Computed values

SrPtSn (space group Pnma) was studied in DFT-r2SCAN, where its imaginary dielectric function ε2 (interband only) at 0.5 eV equals 48, its imaginary dielectric function ε2 (interband only) at 0.75 eV equals 53, its imaginary dielectric function ε2 (interband only) at 1 eV equals 29, its imaginary dielectric function ε2 (interband only) at 1.25 eV equals 25, its imaginary dielectric function ε2 (interband only) at 1.5 eV equals 16 and its imaginary dielectric function ε2 (interband only) at 2 eV equals 10.

Within DFT-r2SCAN, Hf2VGe2 (space group P4/mbm) is found to have a bare plasma frequency ωpl of 1.84 eV, an rms Fermi velocity ⟨v_F²⟩^(1/2) of 2.16 ×10⁵ m/s, a resistivity–mean free path product (ρλ) of 35.9 ×10⁻¹⁶ Ω m², an ωp,min of 1.69 eV, a maximum plasma frequency of 1.91 eV and an electrical resistivity times electron mean free path (ρ·λ) for transport along the best axis of 34.4 ×10⁻¹⁶ Ω m².

Ti2NiAu (space group P4mm) was studied in DFT-HSE06, where its formation energy equals -0.36 eV atom⁻¹.

Within DFT-r2SCAN, PuGe3 (space group P4/mmm) is found to have a formation energy of -0.42 eV atom⁻¹.

CrCo6Al5 (space group Cmmm) was studied in DFT-r2SCAN (remark: metallic, and in good metals electrons carry most of the heat), where its K/G equals 1.66, its vl equals 7.17 km s⁻¹, its transverse sound velocity equals 4.14 km s⁻¹, its mean acoustic wave velocity equals 4.60 km s⁻¹, its Debye temperature equals 608 K and its κph,min equals 1.7 W/mK.

Sc2TaN3 (space group P63/mmc) was studied in DFT-r2SCAN, where its mass per unit volume equals 7.96 g cm⁻³, its decomposition energy ΔEd (compound minus competing phases) equals 1 meV per atom, its atomisation energy per atom equals 7.02 eV atom⁻¹ and its electronic DOS g(EF) equals 0.05 per eV per atom.

Rh2BiTe3 (space group P-3) was studied in DFT-HSE06, where its calculated HOMO-LUMO energy gap ΔEHL equals 0.000 eV.

ScPdSi (space group P63/mmc) (on the lattice of LaPdSi) was studied in N12, where its density of states within about 0.2 eV of the Fermi energy equals 0.890 states/eV per atom.

A neutral Na interstitial (Na_i) in FrNa2P (space group Pmmn) (32-atom cell) was studied in r²SCAN+D4, where its calculated HOMO-LUMO energy gap ΔEHL equals 0.000 eV.

Within r²SCAN+rVV10, La2Pt2Bi (space group P4/mbm) is found to have an electron occupation of the 6s subshell per bismuth atom of 1.7, a band center ε_6s − EF of occupied Bi states of -11.07 eV, an electron occupation of the 6p subshell per bismuth atom of 3.3 and a band center ε_6p − EF of occupied Bi states of -2.73 eV.

Within r²SCAN+rVV10, Nb2Se (001) on rhombohedral Al2O3 (01-12) is found to have a shortest distance across the interface of 2.26 Å and an interfacial dipole of 0.0976 eV.

Within DFT-r2SCAN, Mn replacing Ga or In at the interface of In0.5Ga0.5As grown on InP(001) (1.43×10¹⁴ per cm²) is found to have an energy at the In site in bulk InP relative to the main interface site of 0.08 eV, an energy at the In site in the seventh atomic layer of InP relative to the main interface site of 0.08 eV, an energy on the In site in the third InP atomic layer relative to the main interface site of 0.03 eV, an energy with respect to the main interfacial site when replacing indium in the first atomic layer of InP of 0.01 eV, a ΔE (substituting for Ga in In0.5Ga0.5As atomic layer 2, relative to the main interface site) of 0.00 eV and an energy at the In site in bulk In0.5Ga0.5As relative to the main interface site of 0.05 eV.